crystal	symmetry	case	functional	result
ReO2Cl2	I4/mmm	-	r2SCAN+rVV10	shear modulus G 43 GPa; modulus of elasticity 105 GPa
B2C2La	P4/mbm, #127	(001) facet	learned potential, on a structure that it relaxed and DFT didn't	E_ads(C) (MLIP relaxation and energy) 3.55 eV; E_ads(O) (MLIP relaxation and energy) -0.67 eV; difference in adsorption energies E_ad(C) − E_ad(O) predicted by an ML potential on its own relaxed structures 4.22 eV
Li2RhSb	F-43m, #216	-	r²SCAN	atomic volume 15 Å³ per atom
BaO2Zn	P3_121, #152	-	r2SCAN+rVV10, for one domain at 0 K	absolute value of the piezoelectric charge constant d_33 along the c axis 0.0 pC/N